Computed values

When ordered Rb₀.₅K₀.₅CdCl₃ (No. 63) is calculated with r2SCAN+rVV10, the mean Bader atomic volume of rubidium is 25.9 Å3, the mean Bader atomic volume of potassium is 22.0 Å3, the mean Bader atomic volume of cadmium is 18.6 Å3 and the mean Bader atomic volume of chlorine is 33.5 Å3.

We ran r²SCAN on Er₃Pt (No. 62) and found that its mean Bader atomic volume of erbium is 23.1 Å3 and its mean Bader atomic volume of platinum is 36.1 Å3.

We ran r²SCAN on EuScGe₂O₇ (No. 5) and found that its mean Bader atomic volume of europium is 15.7 Å3, its mean Bader atomic volume of scandium is 8.7 Å3, its mean Bader atomic volume of germanium is 7.7 Å3 and its mean Bader atomic volume of oxygen is 15.3 Å3.

When Y₆SnGe₂S₃ (No. 12) is calculated with r²SCAN, the mean Bader atomic volume of yttrium is 16.1 Å3, the mean Bader atomic volume of tin is 38.4 Å3, the mean Bader atomic volume of germanium is 34.1 Å3 and the mean Bader atomic volume of sulfur is 29.7 Å3.

We ran r²SCAN on LaIrAuAl5 (Imm2) and found that its mean Bader atomic volume of lanthanum is 22.7 Å3, its mean Bader atomic volume of iridium is 39.0 Å3, its mean Bader atomic volume of gold is 35.5 Å3 and its mean Bader atomic volume of aluminum is 10.8 Å3.

When SrCo4B4 (P42/n) is calculated with r²SCAN, the mean Bader atomic volume of strontium is 15.3 Å3, the mean Bader atomic volume of cobalt is 10.7 Å3 and the mean Bader atomic volume of boron is 9.0 Å3.

When CsTa(PO4)2 (C2/m) is calculated with r²SCAN, the mean Bader atomic volume of cesium is 37.3 Å3, the mean Bader atomic volume of tantalum is 8.8 Å3, the mean Bader atomic volume of phosphorus is 2.9 Å3 and the mean Bader atomic volume of oxygen is 17.0 Å3.

We ran r²SCAN on Mg5Au (Cmcm) and found that its mean Bader atomic volume of magnesium is 15.9 Å3 and its mean Bader atomic volume of gold is 47.8 Å3.

When MgFeRh4Ga2 (P4/mmm) is calculated with r²SCAN, the mean Bader atomic volume of magnesium is 4.8 Å3, the mean Bader atomic volume of iron is 10.0 Å3, the mean Bader atomic volume of rhodium is 17.7 Å3 and the mean Bader atomic volume of gallium is 11.6 Å3.

When Sc₅CoGa₂ (No. 55) is calculated with r²SCAN, the mean Bader atomic volume of scandium is 13.0 Å3, the mean Bader atomic volume of cobalt is 29.6 Å3 and the mean Bader atomic volume of gallium is 30.6 Å3.

When YAgS₂ (No. 10) is calculated with r²SCAN, the mean Bader atomic volume of silver is 22.2 Å3, the mean Bader atomic volume of yttrium is 14.4 Å3 and the mean Bader atomic volume of sulfur is 28.5 Å3.

We ran r²SCAN on MnPdAuZn (No. 119) and found that its mean Bader atomic volume of manganese is 11.1 Å3, its mean Bader atomic volume of palladium is 17.2 Å3, its mean Bader atomic volume of gold is 20.0 Å3 and its mean Bader atomic volume of zinc is 12.0 Å3.

We ran r2SCAN+rVV10 on BaNbS₄ (No. 15) and found that its mean Bader atomic volume of barium is 26.6 Å3, its mean Bader atomic volume of niobium is 12.9 Å3 and its mean Bader atomic volume of sulfur is 27.9 Å3.

When Sc₆PdZn₅ (No. 65) is calculated with r²SCAN, the mean Bader atomic volume of scandium is 12.0 Å3, the mean Bader atomic volume of palladium is 28.1 Å3 and the mean Bader atomic volume of zinc is 24.0 Å3.

When manganese mononitride (No. 59) is calculated with r²SCAN, the mean Bader atomic volume of manganese is 9.9 Å3 and the mean Bader atomic volume of nitrogen is 13.4 Å3.

When famatinite-type Cu₃AsSe₄ is calculated with r²SCAN, the mean Bader atomic volume of copper is 14.9 Å3, the mean Bader atomic volume of arsenic is 19.9 Å3 and the mean Bader atomic volume of selenium is 26.7 Å3.

When Ba₄Rh (No. 65) is calculated with r2SCAN+rVV10, the mean Bader atomic volume of barium is 51.2 Å3 and the mean Bader atomic volume of rhodium is 42.1 Å3.

We ran r²SCAN on RhPdBi₂ (No. 164) and found that its mean Bader atomic volume of rhodium is 19.2 Å3, its mean Bader atomic volume of palladium is 19.5 Å3 and its mean Bader atomic volume of bismuth is 24.4 Å3.

We ran r2SCAN+rVV10 on C5H7Br2ClN2O (P21/c) and found that its mean Bader atomic volume of carbon is 9.4 Å3, its mean Bader atomic volume of hydrogen is 3.4 Å3, its mean Bader atomic volume of oxygen is 19.5 Å3, its mean Bader atomic volume of nitrogen is 16.0 Å3, its mean Bader atomic volume of bromine is 34.3 Å3 and its mean Bader atomic volume of chlorine is 34.0 Å3.

We ran r2SCAN+rVV10 on ScInS₃ (No. 11) and found that its mean Bader atomic volume of scandium is 10.2 Å3, its mean Bader atomic volume of indium is 18.1 Å3 and its mean Bader atomic volume of sulfur is 31.2 Å3.

When AgOs2O2Br6 (Cm) is calculated with r2SCAN+rVV10, the mean Bader atomic volume of silver is 20.4 Å3, the mean Bader atomic volume of osmium is 13.9 Å3, the mean Bader atomic volume of oxygen is 11.9 Å3 and the mean Bader atomic volume of bromine is 29.7 Å3.

We ran r²SCAN on Nb₃VW₄ (No. 123) and found that its mean Bader atomic volume of niobium is 14.2 Å3, its mean Bader atomic volume of vanadium is 10.6 Å3 and its mean Bader atomic volume of tungsten is 19.2 Å3.

When K₂Y₂SnS₆ (No. 12) is calculated with r2SCAN+rVV10, the mean Bader atomic volume of potassium is 21.8 Å3, the mean Bader atomic volume of yttrium is 14.4 Å3, the mean Bader atomic volume of tin is 14.8 Å3 and the mean Bader atomic volume of sulfur is 33.4 Å3.

We ran r2SCAN+U+rVV10 on NpVI₆ (No. 162) and found that its mean Bader atomic volume of neptunium is 21.1 Å3, its mean Bader atomic volume of vanadium is 12.9 Å3 and its mean Bader atomic volume of iodine is 47.5 Å3.